Simulation summary

[SCAN] InAl3O6 (space group R3, No. 146): volume of the unit cell (hexagonal axes) = 280.8 Å³, number of formula units Z = 3